formula; space group; functional; result
W₇Si₃; R3̄m, #166; r²SCAN; total spin moment 0.00 μB/formula unit
Sc₂NiC₂; P4/mbm, #127; r²SCAN; magnetic moment 0.00 μB/formula unit
LiTaNb2N4; Pnn2; r²SCAN; total spin moment 0.00 μB per formula unit
Cs3AsSe4; Pnma; HSE06+D3; magnetic moment 0.00 μB/formula unit